SrNiP (P63/mmc, No. 194) was studied in DFT-r2SCAN, where its 450 nm reflectance equals 33 %, its 550 nm reflectance equals 54 %, its 633 nm reflectance equals 50 % and its 650 nm reflectance equals 51 %.
Within r2SCAN+rVV10, TeSe (Fm-3m, No. 225) is found to have a 450 nm reflectance of 97 %, a 550 nm reflectance of 97 %, a 633 nm reflectance of 97 % and a 650 nm reflectance of 97 %.
CaY3Se4 (I4/mmm, No. 139) was studied in DFT-r2SCAN, where its 450 nm reflectance equals 6 %, its 550 nm reflectance equals 35 %, its 633 nm reflectance equals 69 % and its 650 nm reflectance equals 72 %.
Within DFT-r2SCAN, ScNi2Al2 (P4/nmm, No. 129) is found to have a 450 nm reflectance of 49 %, a 550 nm reflectance of 48 %, a 633 nm reflectance of 50 % and a 650 nm reflectance of 52 %.
Sc3Ir2Zn (Cmmm, No. 65) was studied in DFT-r2SCAN, where its 450 nm reflectance equals 43 %, its 550 nm reflectance equals 53 %, its 633 nm reflectance equals 56 % and its 650 nm reflectance equals 56 %.
BaRhPdAl5 (Imm2, No. 44) was studied in DFT-r2SCAN, where its 450 nm reflectance equals 47 %, its 550 nm reflectance equals 50 %, its 633 nm reflectance equals 59 % and its 650 nm reflectance equals 61 %.
La2Ga3Si2 (C2/m, No. 12) was studied in DFT-r2SCAN, where its 450 nm reflectance equals 57 %, its 550 nm reflectance equals 61 %, its 633 nm reflectance equals 60 % and its 650 nm reflectance equals 60 %.
Pd4PtAg3 (C2/m, No. 12) was studied in DFT-r2SCAN, where its 450 nm reflectance equals 57 %, its 550 nm reflectance equals 62 %, its 633 nm reflectance equals 66 % and its 650 nm reflectance equals 66 %.
Within DFT-r2SCAN, MgIn2Ga6 (P6/mmm, No. 191) is found to have a 450 nm reflectance of 90 %, a 550 nm reflectance of 90 %, a 633 nm reflectance of 90 % and a 650 nm reflectance of 90 %.
In4Bi5 (C2/m, No. 12) was studied in r2SCAN+rVV10, where its 450 nm reflectance equals 89 %, its 550 nm reflectance equals 89 %, its 633 nm reflectance equals 89 % and its 650 nm reflectance equals 89 %.
TaNbNi2B2 (Amm2, No. 38) was studied in DFT-r2SCAN, where its 450 nm reflectance equals 52 %, its 550 nm reflectance equals 54 %, its 633 nm reflectance equals 55 % and its 650 nm reflectance equals 55 %.
Within DFT-r2SCAN, ε1-Cu3Ge (Pmmn) is found to have a 450 nm reflectance of 59 %, a 550 nm reflectance of 52 %, a 633 nm reflectance of 50 % and a 650 nm reflectance of 49 %.
Ag15In4Al (P4/mmm, No. 123) was studied in DFT-r2SCAN, where its 450 nm reflectance equals 68 %, its 550 nm reflectance equals 83 %, its 633 nm reflectance equals 86 % and its 650 nm reflectance equals 86 %.
Within DFT-r2SCAN, Y2RhIrSi4 (Amm2, No. 38) is found to have a 450 nm reflectance of 42 %, a 550 nm reflectance of 50 %, a 633 nm reflectance of 53 % and a 650 nm reflectance of 53 %.
Within DFT-r2SCAN, Sc4Zr5 (I4/mmm, No. 139) is found to have a 450 nm reflectance of 50 %, a 550 nm reflectance of 51 %, a 633 nm reflectance of 59 % and a 650 nm reflectance of 60 %.
Within r2SCAN+rVV10, CsTl5Bi2 (Immm, No. 71) is found to have a 450 nm reflectance of 59 %, a 550 nm reflectance of 52 %, a 633 nm reflectance of 51 % and a 650 nm reflectance of 52 %.
Within DFT-r2SCAN, IrIn (C2/m, No. 12) is found to have a 450 nm reflectance of 48 %, a 550 nm reflectance of 53 %, a 633 nm reflectance of 55 % and a 650 nm reflectance of 56 %.
La2Mg3Rh2 (C2/m) was studied in DFT-r2SCAN, where its 450 nm reflectance equals 53 %, its 550 nm reflectance equals 55 %, its 633 nm reflectance equals 54 % and its 650 nm reflectance equals 54 %.
Within DFT-r2SCAN, yttrium platinum borocarbide (YPt2B2C) (I4/mmm, No. 139) is found to have a 450 nm reflectance of 41 %, a 550 nm reflectance of 38 %, a 633 nm reflectance of 38 % and a 650 nm reflectance of 39 %.
Within DFT-r2SCAN, LaCo2Al2B (P4/mmm, No. 123) is found to have a 450 nm reflectance of 41 %, a 550 nm reflectance of 46 %, a 633 nm reflectance of 44 % and a 650 nm reflectance of 43 %.
Mn11Si5 (Pm-3m, No. 221) was studied in DFT-r2SCAN, where its 450 nm reflectance equals 50 %, its 550 nm reflectance equals 43 %, its 633 nm reflectance equals 43 % and its 650 nm reflectance equals 43 %.
Pd3AgAu4 (I4/mmm) was studied in DFT-r2SCAN, where its 450 nm reflectance equals 50 %, its 550 nm reflectance equals 57 %, its 633 nm reflectance equals 62 % and its 650 nm reflectance equals 63 %.
Within DFT-r2SCAN, La2Rh6P (Fm-3m, No. 225) is found to have a 450 nm reflectance of 43 %, a 550 nm reflectance of 45 %, a 633 nm reflectance of 54 % and a 650 nm reflectance of 54 %.
Within DFT-r2SCAN, Nb3Pt2N (P4132) is found to have a 450 nm reflectance of 55 %, a 550 nm reflectance of 58 %, a 633 nm reflectance of 57 % and a 650 nm reflectance of 57 %.
Au2Sb (Cmcm, No. 63) was studied in DFT-r2SCAN, where its 450 nm reflectance equals 78 %, its 550 nm reflectance equals 79 %, its 633 nm reflectance equals 81 % and its 650 nm reflectance equals 81 %.
YPtAg2 (I4/mmm) was studied in DFT-r2SCAN, where its 450 nm reflectance equals 47 %, its 550 nm reflectance equals 49 %, its 633 nm reflectance equals 45 % and its 650 nm reflectance equals 44 %.
MnPdAuIn (F-43m) was studied in DFT-r2SCAN, where its 450 nm reflectance equals 33 %, its 550 nm reflectance equals 42 %, its 633 nm reflectance equals 78 % and its 650 nm reflectance equals 80 %.
SrIr3B2 (P6/mmm) was studied in DFT-r2SCAN, where its 450 nm reflectance equals 44 %, its 550 nm reflectance equals 46 %, its 633 nm reflectance equals 42 % and its 650 nm reflectance equals 42 %.
HoAsS (Pnma, No. 62) was studied in DFT-r2SCAN, where its 450 nm reflectance equals 35 %, its 550 nm reflectance equals 45 %, its 633 nm reflectance equals 50 % and its 650 nm reflectance equals 51 %.
Sc6ZnP2Se3 (C2/m, No. 12) was studied in DFT-r2SCAN, where its 450 nm reflectance equals 32 %, its 550 nm reflectance equals 30 %, its 633 nm reflectance equals 34 % and its 650 nm reflectance equals 35 %.
Within DFT-r2SCAN, CoPt (I41/amd, No. 141) is found to have a 450 nm reflectance of 62 %, a 550 nm reflectance of 66 %, a 633 nm reflectance of 67 % and a 650 nm reflectance of 66 %.
Within DFT-r2SCAN, Pt5AuZn4 (P4/mmm, No. 123) is found to have a 450 nm reflectance of 53 %, a 550 nm reflectance of 59 %, a 633 nm reflectance of 62 % and a 650 nm reflectance of 63 %.